First-principles data

r²SCAN+D3(BJ) run on trigonal V2HfS3Se3 (P3m1) (remark: another spin order may be lower) finished: magnetic moment = 2.11 μB/formula unit
r²SCAN+rVV10 run on orthorhombic Ga2MgGeN4 (Cmc21) finished: magnetic moment = 0.00 μB per formula unit
r²SCAN run on tetragonal Ni2La3B14 (I4/mmm) finished: net magnetic moment = 0.00 μB/formula unit
r²SCAN run on orthorhombic NiSi (Pmmn) finished: net moment = 0.00 μB per formula unit
HSE run on orthorhombic ZnCuAgSiS4 (Pna21) finished: magnetic moment per formula unit = 0.00 μB
r²SCAN+rVV10 run on trigonal Nb2Hf7C8As2 (P-3m1) finished: net moment = 0.00 μB per formula unit
r²SCAN run on rhombohedral VCo2Ca7O12 (R32) (remark: another spin order may be lower) finished: magnetic moment = 0.99 μB per formula unit
r²SCAN run on VCrNi10 (C2/m) (remark: doubtful; another spin order may be lower) finished: net moment = 5.79 μB per formula unit